Computed values

- Y6FeSn2 [P-62m]: r2SCAN+SOC spin part of the magnetisation 0.05 T